Within optB88-vdW, RuN2 (Pnnm) is found to have a unit cell volume (Z = 2) of 55.12 Å³ and a volume per atom of 9.187 Å³.